Calculated properties

Ca5Pt in C2/m by r2SCAN => hull distance 96 meV/atom, cohesive energy 3.02 eV/atom, Fermi-level density of states 0.67 per eV per atom, Sommerfeld parameter γ from the bare DOS at E_F 9.48 mJ/(mol K²), volumetric mass density 3.14 g/cm^3, E_form (SOC) -0.320 eV/atom